Compound & Symmetry & Theory & Remark & Result \\
\hline
NiAl & R$\bar{3}$m & r²SCAN & - & cell volume (hexagonal axes) 73.24 Å³; number of formula units Z 3 \\
Ti$_2$TaGe$_2$Si$_4$ & C222 & HSE06 & - & cell volume (Z = 2) 262.8 Å³ \\
Sn$_2$ZrF$_8$ & C2/m & rVV10 & - & unit cell volume 377.3 Å³; number of atoms in the cell 22 \\
scheelite-type LiGdF$_4$ & - & PBEsol, at 300 K with vibrations, on the crystal relaxed again in that & - & volume of the unit cell 301.0 Å³; number of formula units Z 4 \\
YScGaN$_3$ & P3m1 & PBEsol & - & unit cell volume 69.56 Å³; number of formula units Z 1 \\
Mn$_6$NiAlC$_2$ & P4/mmm & PET-OMat-S (machine-learned potential) & - & cell volume 109.8 Å³; number of atoms in the cell 10; volume per atom 10.98 Å³ \\
PdPb$_2$ & I4/mcm & PET-OMat-S (machine-learned potential) & - & volume of the conventional unit cell (12 atoms) 293.9 Å³ \\
1T-CrSe$_2$ & - & vdW-DF-cx & - & unit-cell volume 57.93 Å³; number of formula units Z 1 \\
InScS$_3$ & P6$_3$/mmc & PBEsol & - & unit cell volume (Z = 2) 227.0 Å³; volume per atom 22.70 Å³ \\
Cs3Ce2AcSe6 & C2/m & r²SCAN+rVV10 & - & cell volume V (Z = 2) 864.7 Å³ \\
1T-HfS$_2$ & P$\bar{3}$m1 & r²SCAN+rVV10 & doubtful: two programs disagree under rev-vdW-DF2 & unit cell volume 66.74 Å³; number of formula units Z 1 \\
V$_2$S$_3$Se & P3m1 & rev-vdW-DF2 & - & conventional cell volume 104.4 Å³; number of formula units Z 1 \\
SrFeGe$_2$O$_6$ & C2/c & PBE+U & - & cell volume 533.6 Å³; number of formula units Z 4 \\
Ba$_4$Ag$_2$O$_7$ & P2$_1$/c & r²SCAN+U & - & conventional cell volume 448.5 Å³; number of formula units Z 2; volume per atom 17.25 Å³ \\
AuAg & I4$_1$/amd & PBEsol & - & cell volume (8 atoms) 134.4 Å³ \\
Ba$_3$LaPb$_2$ & Immm & r²SCAN & - & volume of the conventional unit cell (Z = 2) 524.2 Å³ \\
NaLiTlSb & R3m & PET-OMat-S (machine-learned potential) & - & conventional cell volume (hexagonal axes, Z = 3) 346.9 Å³ \\
hexagonal-diamond Ge & P6$_3$/mmc & rVV10 & - & conventional cell volume 99.54 Å³; number of atoms in the cell 4 \\
Li$_2$MgS$_2$ & P6$_3$mc & r²SCANh & - & volume of the conventional unit cell (10 atoms) 187.4 Å³ \\
PbTiO$_3$ & R$\bar{3}$ & r²SCAN+rVV10 & - & volume of the conventional unit cell (hexagonal axes, Z = 6) 516.3 Å³ \\
Li2Ta3Ir2Al & I-42d & PBE & - & volume of the conventional unit cell (Z = 4) 490.9 Å³ \\
TiSi2TaC4 & P3m1 & PET-OMAD-S (machine-learned potential) & - & unit cell volume (Z = 1) 95.56 Å³ \\
Li$_2$YScTe$_4$ & P2/m & PBEsol & - & unit cell volume (8 atoms) 209.6 Å³ \\
Pb$_4$ZnSeTe$_4$ & I4/mmm & WC & - & volume of the conventional unit cell (20 atoms) 623.9 Å³ \\